1. GeSi<sub>2</sub>Ta<sub>3</sub>Zr<sub>3</sub> (space group P-62m): mBEEF (remark: doubtful: it includes the strain energy of another functional's geometry) heat of formation -0.56 eV per atom
2. Sc9Ni5Ge8 (space group Immm): r2SCAN heat of formation -0.81 eV per atom
3. RhV (space group P4/mmm): BEEF-vdW (remark: doubtful: it includes the strain energy of another functional's geometry) heat of formation -0.34 eV per atom
4. B20 AlPt: PBEsol heat of formation -1.05 eV per atom [observed: formation enthalpy = -47.95 kcal/mol (298 K)]
5. Cd2ZnPuO6 (space group R3): r2SCAN heat of formation -1.85 eV per atom
6. CsGaBr<sub>4</sub> (cesium tetrabromogallate) (space group Pnma): r2SCAN heat of formation -1.43 eV per atom
7. AsB<sub>4</sub>P<sub>2</sub>Sb (space group P3m1): mBEEF heat of formation -0.06 eV per atom
8. Ca<sub>3</sub>MgTe<sub>4</sub> (space group P4/mmm): r2SCAN+rVV10 heat of formation -1.67 eV per atom
9. BaMo<sub>x</sub>W<sub>1−x</sub>O<sub>4</sub> (x = 0.5) (space group I4<sub>1</sub>/a), configurationally random alloy: r2SCAN heat of formation -2.82 eV per atom
10. Si3CGe2 (space group I-4m2): MACE-MPA-0 (machine-learned potential) (remark: doubtful: it relaxed to a cell whose proportions differ from the given one's by over 8%) heat of formation 0.25 eV per atom
11. AuIrZr<sub>2</sub> (space group Amm2): r2SCAN heat of formation -0.80 eV per atom
12. LaSi (lanthanum monosilicide) (space group Cmcm): r2SCAN+D3(BJ) heat of formation -0.83 eV per atom [observed: LaSi (Pnma): formation enthalpy = -130 kJ/mol, or -0.65 eV/atom (298 K)]
13. CCrHfN (space group P3m1): r2SCAN (remark: not the ground state; doubtful) heat of formation -0.47 eV per atom
14. Fr2PoCl4Br2 (space group I4/mmm): MS1 (remark: doubtful: it includes the strain energy of another functional's geometry) heat of formation -1.38 eV per atom
15. N<sub>6</sub>NpRb<sub>3</sub>Th<sub>2</sub> (space group C2/m): r2SCAN heat of formation -1.05 eV per atom
16. S<sub>4</sub>SnZr (space group C2/m): LDA heat of formation -1.04 eV per atom
17. NiO<sub>4</sub>Sr<sub>2</sub> (space group Fd-3m): r2SCAN heat of formation -1.82 eV per atom
18. Ta3W2MoN4 (space group Amm2): r2SCAN heat of formation -0.80 eV per atom